Computed values

[r2SCAN+rVV10 with HSE06 band edges] orthorhombic RuB2(110) deposited on orthorhombic InOF(100) (remark: this method failed a lab check: a barrier's change between two metals on one substrate): electron barrier = -0.474 eV, hole barrier = 3.62 eV